r²SCAN run on Zr₃TiN₄ (space group Pm3̄m) finished: mean atomic volume = 12 A^3/atom
SevenNet-0 (machine-learned potential) run on Fe3Pd3Ni2 (space group Pmmm) finished: mean atomic volume = 13 A^3/atom
r²SCAN run on HfNb₅Mo₄ (space group P4/mmm) finished: mean atomic volume = 17 A^3/atom
LDA run on PtI₃ (space group P321) (remark: doubtful: it relaxed to a cell whose proportions differ from the given one's by over 8%) finished: mean atomic volume = 30 A^3/atom